Simulation summary

At the r2SCAN+rVV10 level, As₄Ca₃Li₂Zn₂ [P3̄m1] shows a crystal density of 4.17 g/cc, an E_hull (compound itself excluded from the hull) of 26 meV/atom and an atomization energy per atom of 3.33 eV per atom. At the r²SCAN level, Cu₃LaO₄ [Pm3̄n] shows a crystal density of 6.87 g/cc, an E_hull (compound itself excluded from the hull) of 59 meV/atom, an atomization energy per atom of 4.95 eV per atom and a DOS at EF of 0.38 per eV per atom. As measured, Ga2O3 (C2/m) has a cohesive energy of 4.94 eV per atom (heats of formation). As measured, Ga2O3 (α, R-3c) has a density of 6480 kg/m³. At the r²SCAN level, Rh2O3(II)-type Ga₂O₃ shows a crystal density of 6.63 g/cc, an E_hull (compound itself excluded from the hull) of 77 meV/atom and an atomization energy per atom of 4.85 eV per atom. At the r²SCAN level, Lu₂O₂Se [P3̄m1] shows a crystal density of 9.37 g/cc and an E_hull (compound itself excluded from the hull) of -75 meV/atom. At the r²SCAN level, F₂MnNa₂O₄S [P1̄] shows a crystal density of 3.22 g/cc and an atomization energy per atom of 4.37 eV per atom. At the rev-vdW-DF2 level, Mg(OH)Cl [P63mc] shows a crystal density of 2.49 g/cc and an E_hull (compound itself excluded from the hull) of -28 meV/atom. At the r²SCAN level, Be₂FePd [I4/mmm] shows a crystal density of 7.07 g/cc, an E_hull (compound itself excluded from the hull) of 149 meV/atom, an atomization energy per atom of 4.32 eV per atom and a DOS at EF of 0.25 per eV per atom. According to r2SCAN+rVV10, monoclinic CdCs₂I₄ [P2₁/m] has a crystal density of 4.43 g/cc, an E_hull (compound itself excluded from the hull) of -5 meV/atom and an atomization energy per atom of 2.59 eV per atom.